Nb4FeSi (P4/mcc, #124) | DFT (r2SCAN) | mean Nb Bader volume: 16.3 Å³ | mean Fe Bader volume: 14.8 Å³ | mean Si Bader volume: 16.9 Å³
C10H10Br4 (P21/c, #14) | r2SCAN+rVV10 | mean C Bader volume: 9.7 Å³ | mean H Bader volume: 5.8 Å³ | mean Br Bader volume: 34.6 Å³
La2AgSi (P21/m) | DFT (r2SCAN) | mean La Bader volume: 26.1 Å³ | mean Ag Bader volume: 28.2 Å³ | mean Si Bader volume: 30.9 Å³
CsPbBrCl2 (P4/mbm, #127) | r2SCAN+rVV10 | mean Cs Bader volume: 41.0 Å³ | mean Pb Bader volume: 23.8 Å³ | mean Br Bader volume: 42.4 Å³ | mean Cl Bader volume: 35.4 Å³